DFT results

At the r²SCAN level, Ba on Hf's site next to Mg on Hf's site in monoclinic HfO2 (space group P21/c) (remark: the host may rearrange around Ba_Hf–Mg_Hf(0)) shows a metastable transition level above valence band (0/-1) of 0.51 eV.
According to r²SCAN, a hydrogen–hydrogen defect pair (H_i–H_i) in α-Al2O3 (space group R-3c) has a metastable transition level above valence band (+2/+1) of 5.27 eV, a metastable transition level above valence band (+1/0) of 1.14 eV and a metastable transition level above valence band (-1/-2) of 4.44 eV.
According to HSE06, a strontium–aluminum defect pair (Sr_Hf–Al_Hf) in ordered Hf0.5Zr0.5O2 (space group Pc) (ordered alloy) has a metastable transition level above valence band (-2/-3) of 1.54 eV and a metastable transition level below conduction band (-2/-3) of 4.04 eV.
At the HSE06 level, As on N's site next to interstitial F in wurtzite GaN (space group P63mc) (remark: the host may rearrange around As_N–F_i(+1); As_N–F_i can rearrange into a lower defect) shows a metastable transition level above valence band (+2/+1) of 0.49 eV, a metastable transition level below conduction band (+2/+1) of 2.71 eV, a metastable transition level above valence band (+1/0) of 1.63 eV and a metastable transition level below conduction band (+1/0) of 1.57 eV.